Calculated properties

## NaO in P4<sub>2</sub>/mnm, tetragonal
BLYP results
unit cell volume: 130.7 Å³
number of atoms in the cell: 8
volume per atom: 16.34 Å³

## ScTaPt4Ga2 in P-6m2
r2SCAN results
cell volume: 133.1 Å³
number of atoms in the cell: 8
volume per atom: 16.63 Å³

## L12 Cu<sub>3</sub>Au in Pm-3m, cubic
PBE results
unit-cell volume: 54.00 Å³
number of formula units Z: 1
volume per atom: 13.50 Å³

## gamma-MoNi<sub>3</sub>
SevenNet-0 (machine-learned potential) results
unit-cell volume: 95.19 Å³
number of formula units Z: 2

## GeSc<sub>4</sub>Te<sub>7</sub> in P-3m1, trigonal
rev-vdW-DF2 results
unit cell volume (12 atoms): 350.4 Å³
volume per atom: 29.20 Å³

## Mg3CdZn4S8 in P3m1
PBEsol results
unit cell volume: 337.4 Å³
number of atoms in the cell: 16
volume per atom: 21.08 Å³

## Au<sub>2</sub>GeTe<sub>3</sub> in Imm2, orthorhombic
LDA results
cell volume V (12 atoms): 361.3 Å³

## Ti<sub>3</sub>PdAl<sub>4</sub> in P4/mmm, tetragonal
r2SCAN results
cell volume V (Z = 1): 125.0 Å³

## Mg<sub>2</sub>Sc<sub>2</sub>Ni in I4/mmm, tetragonal
HSE06 results
cell volume V (10 atoms): 200.9 Å³

## HfAu<sub>4</sub> in I4/mmm, tetragonal
HSE06 results
unit cell volume (10 atoms): 182.0 Å³
volume per atom: 18.20 Å³

## Ca<sub>4</sub>MnTe<sub>5</sub> in R-3m, rhombohedral
r2SCAN results
volume of the conventional unit cell (hexagonal axes): 1856 Å³
number of atoms in the cell: 60

## Hf<sub>2</sub>CSb in R-3m, rhombohedral
r2SCAN results
cell volume (hexagonal axes): 211.2 Å³
number of formula units Z: 3
volume per atom: 17.60 Å³

## NaBaCo<sub>2</sub>F<sub>7</sub> in Imma, orthorhombic
PBE+U results
unit cell volume: 646.8 Å³
number of formula units Z: 4
volume per atom: 14.70 Å³

## GaSnBi in Cm, monoclinic
SevenNet-l3i5 (machine-learned potential) results
remark: doubtful: it relaxed to a cell whose proportions differ from the given one's by over 8%
unit-cell volume (Z = 2): 161.1 Å³

## SnGe<sub>3</sub>S<sub>6</sub>Se<sub>2</sub> in P1, triclinic
r2SCAN+D3(BJ) results
cell volume (12 atoms): 304.5 Å³
volume per atom: 25.38 Å³

## HfZnGa<sub>2</sub> in P4/mmm, tetragonal
r2SCAN results
unit cell volume: 64.68 Å³
number of atoms in the cell: 4